Calculated properties

| compound | symmetry | theory | bulk modulus [GPa] |
|---|---|---|---|
| Cu7Tl | Fm-3m | GFN1-xTB (tight binding) | 60 |
| Na5Pr4Ge4O16F | I-4 | DFT-r2SCAN | 88 |
| Sc2TaFe | Imm2 | DFT-r2SCAN | 91 |
| BaNiF6 | R-3m | r²SCAN+U | 59 |
| Ni3Rh2 | Immm | DFT-r2SCAN | 229 |
| Cu2ZnGeTe3S | Cm | r²SCAN+rVV10 | 63 |
| CsAlTe2 | C2/c | PET-OMAD-S (machine-learned potential) | 11 |
| Ti6O2N | P-31m | DFT-r2SCAN | 204 |
| ScTaRu2 | P4/mmm | DFT-r2SCAN | 203 |
| Zr5TaC2N4 | P-6m2 | DFT-PBEsol | 263 |
| ordered HgSe0.5Te0.5 | R3m | DFT-PBEsol | 46 |
| Sc3Ru4Sn | Im-3m | DFT-PBEsol | 175 |
| Sc3Ni2Al4 | Cmcm | DFT-r2SCAN | 114 |
| Y4AlSi3 | Pmm2 | DFT-r2SCAN | 86 |
| PdAu2Ga3 | Pmc21 | DFT-r2SCAN | 118 |
| SnGe3O8 | Cmmm | PET-OMAD-S (machine-learned potential) | 211 |
| LaZnGa2 | R-3m | PET-OMAD-S (machine-learned potential) | 67 |
| Ra3Pd2 | P6_3/mmc | DFT-r2SCAN | 14 |
| Cu2C6N5H4Br | Cc | r²SCAN+rVV10 | 35 |
| Ti3Zn2Ga | Cmmm | DFT-PBEsol | 126 |
| TiPt8 | I4/mmm | DFT-r2SCAN | 266 |
| Ti3Zn2 | I4/mmm | DFT-r2SCAN | 111 |
| Sr3Au2Mg2P4 | P-3m1 | DFT-PBEsol | 66 |
| LiScSi2 | Pnma | DFT-r2SCAN | 73 |
| La2Pt2O5 | P42/m | DFT-r2SCAN | 149 |
| CuZn3InS5 | P1 | DFT-r2SCAN | 76 |
| SrCaMgP2 | Cmc21 | PET-OMAD-S (machine-learned potential) | 45 |
| Pt6CuGa | Fm-3m | DFT-r2SCAN | 242 |
| C2H4AgN3S2 | P2_1/c | r²SCAN+rVV10 | 20 |
| SrAg2SiSe3S | P1 | r²SCAN+rVV10 | 48 |
| Sc6NiCu5 | Cmmm | DFT-r2SCAN | 99 |
| TaRhPt2 | P4/mmm | PET-OMAD-S (machine-learned potential) | 265 |